Simulation summary

| compound | space group | case | method | remark | static k value | lab value |
|---|---|---|---|---|---|---|
| ordered In0.5Al1.5O3 | No. 146 | - | PBE | - | 12.3 | - |
| RhTaO4 | No. 109 | - | r²SCAN | - | 25.2 | - |
| ordered AlP0.5As0.5 | No. 160 | +3.6% isotropic strain within the (0001) plane | PBEsol | - | 11.6 | - |
| diamond (carbon) | - | 4 GPa | PBE | - | 5.8 | C (diamond, Fd-3m) at ambient pressure: static permittivity 5.7 (CVD) |
| ThSn2O6 | No. 162 | - | r²SCAN | - | 14.5 | - |
| PaO(IO4) | No. 4 | - | r²SCAN | - | 39.3 | - |
| Ga3P2As | No. 156 | 6 GPa | PBEsol | - | 12.6 | - |
| ringwoodite (dimagnesium silicate) | - | - | PBEsol | - | 7.8 | Mg2SiO4 (forsterite, Pnma): static permittivity 6.3 (commercial microwave dielectric ceramic) |
| LuNiAs | No. 216 | - | r2SCAN+rVV10 | - | 18.7 | - |
| ThCN | No. 12 | -1% isotropic strain within the (100) plane | PBEsol | - | 19.6 | - |
| KYOS | Pmm2 | - | PBEsol | - | 6.8 | - |
| BN | F-43m | at 4.5 GPa | r²SCAN | - | 6.9 | BN (zincblende, F-43m) at ambient pressure: static permittivity 7.1 |
| YAl3N4 | Cmmm | - | PBE | doubtful | 54.8 | - |
| RbScW2O8 | P-3m1 | - | HSE06 | - | 7.3 | - |
| RbN3 | P4/mmm | - | PBEsol | - | 6.3 | - |
| KBaP | Pnma | - | r2SCAN+rVV10 | - | 9.7 | - |